orthorhombic Bi1 Cu1 O1 S1 in C222₁, orthorhombic by r2SCAN meta-GGA => electrons per atom (filled shells, Bi 6s) 1.8, band centre from the valence band top (filled shells, Bi 6s) -9.85 eV, electrons per atom (filled shells, Bi 6p) 1.5, band centre from the valence band top (filled shells, Bi 6p) -4.72 eV, electrons per atom (filled shells, Cu 3d) 9.7, band centre from the valence band top (filled shells, Cu 3d) -2.06 eV